Simulation summary

When Ca3Cu3As2Sb (space group P-62m) is calculated with MACE-MPA-0 (machine-learned potential) (remark: without LO-TO splitting), the highest optical phonon frequency at Γ is 258 1/cm.
We ran rVV10 on tetradymite Bi2Te2S (remark: without LO-TO splitting) and found that its highest optical phonon frequency at Γ is 183 1/cm.
We ran r²SCAN on RhCo4 (space group R-3m) (remark: without LO-TO splitting) and found that its highest optical phonon frequency at Γ is 286 1/cm.
When MgTl2SiTe4 (space group I-42m) is calculated with AM05 (remark: without LO-TO splitting), the highest optical phonon frequency at Γ is 337 1/cm.
When GaAl2Bi3 (space group Pmn21) is calculated with GGA-PBEsol (remark: without LO-TO splitting), the highest optical phonon frequency at Γ is 297 1/cm.
We ran CHGNet 0.3.0 (machine-learned potential) on Pd8TeS (space group P-4) (-2.4% biaxial strain in the (001) plane) (remark: without LO-TO splitting) and found that its highest optical phonon frequency at Γ is 229 1/cm.
We ran r²SCAN on trilithium borate (Li3BO3) (space group P21/c) (remark: without LO-TO splitting) and found that its highest optical phonon frequency at Γ is 1386 1/cm.
When LaCuSe2 (space group R-3m) is calculated with HSE (remark: without LO-TO splitting), the highest optical phonon frequency at Γ is 305 1/cm.
When CaCuAsN (space group P4/nmm) is calculated with HSE (remark: without LO-TO splitting), the highest optical phonon frequency at Γ is 813 1/cm.
When Ru3Si (space group Fm-3m) is calculated with AM05 (remark: without LO-TO splitting), the highest optical phonon frequency at Γ is 253 1/cm.
We ran r²SCAN on Li4TeO5 (space group P-1) (remark: without LO-TO splitting) and found that its highest optical phonon frequency at Γ is 744 1/cm.
We ran r²SCAN on ZnBeS2 (space group P-4m2) (remark: without LO-TO splitting) and found that its highest optical phonon frequency at Γ is 562 1/cm.